DFT results

HSE06 defect energies with mass action run on WS2–50% WSe2 solid solution with 10^19.6 cm⁻³ Nb doping, grown at 900 °C (anion share 0.7) (remark: in holes, at the solubility limit) finished: log10 of the doping limit per cm³ = 20.67
VASP (PBEsol with hybrid band edges) run on zinc-doped GaAs with a dopant concentration of 10^18.8 cm⁻³, annealed at 475 °C after growth at 475 °C, an anion share of 0.7 and a hydrogen partial pressure of 10^−1 bar (remark: in holes, at the solubility limit) finished: log10 of the doping limit per cm³ = 19.38
Our DFT code (r2SCAN) run on Ga-doped Ge (10^20 cm⁻³) grown at 900 °C (remark: in holes, at the solubility limit) finished: log10 of the doping limit per cm³ = 20.94
Our DFT code (r2SCAN) run on K-doped SnS (10^18.4 cm⁻³) grown at 370 °C with an anion share of 1 (remark: in holes, at the solubility limit) finished: log10 of the doping limit per cm³ = 19.70
VASP (PBEsol with hybrid band edges) run on GaAs alloyed with 40% GaP, C-doped to 10^17.9 cm⁻³ and grown at 1000 °C with an anion share of 0.3 (remark: in holes, at the solubility limit) finished: log10 of the doping limit per cm³ = 15.40
VASP (PBEsol with hybrid band edges) run on B-doped diamond (C) with N_B = 10^20.05 cm⁻³ and T_growth = 1700 °C (remark: in holes, at the solubility limit) finished: log10 of the doping limit per cm³ = 17.76
VASP (PBEsol) run on Si-doped BP (10^17.4 cm⁻³) grown at 1100 °C with an anion share of 0 (remark: in holes, at the solubility limit) finished: log10 of the doping limit per cm³ = 19.66
VASP (PBEsol with hybrid band edges) run on 4H-SiC, doped with 10^19.6 cm⁻³ Al, grown at 2200 °C with anion share 1 and 10^−1 bar of hydrogen, annealed at 1200 °C (remark: hydrogen from H2 or its compound with the anion, whichever gives it the lower chemical potential; in holes, at the solubility limit) finished: log10 of the doping limit per cm³ = 18.02
HSE (33% exact exchange) defect energies with mass action run on ZnTe–11% ZnSe solid solution with 10^17.62 cm⁻³ P doping, grown at 1000 °C (anion share 0.31) (remark: in holes, at the solubility limit) finished: log10 of the doping limit per cm³ = 19.04
VASP (PBEsol) run on Na-doped ZnTe (10^17.9 cm⁻³) grown at 700 °C with an anion share of 0.1 (remark: in holes, at the solubility limit) finished: log10 of the doping limit per cm³ = 17.69
Our DFT code (r2SCAN) run on silicon with gallium and phosphorus concentrations of 10^17.3 and 10^16 cm⁻³ respectively, grown at 1100 °C under a hydrogen partial pressure of 10^−4 bar and post-annealed at 600 °C (remark: in holes, at the solubility limit) finished: log10 of the doping limit per cm³ = 20.39
Our DFT code (r2SCAN) run on Ge with 50% Si, doped with 10^20 cm⁻³ Ga, grown at 700 °C (remark: in holes, at the solubility limit) finished: log10 of the doping limit per cm³ = 20.49